* Ga0.125In0.875As/In0.8125Al0.0625Ga0.125As0.4375Sb0.5625 heterojunction on a (001) In0.875Al0.125As substrate: HSE06+SOC CBO (In0.8125Al0.0625Ga0.125As0.4375Sb0.5625 − Ga0.125In0.875As) 0.410 eV, VBO (Ga0.125In0.875As − In0.8125Al0.0625Ga0.125As0.4375Sb0.5625) -0.549 eV, theoretical bandgap of Ga0.125In0.875As 0.338 eV, theoretical bandgap of In0.8125Al0.0625Ga0.125As0.4375Sb0.5625 0.199 eV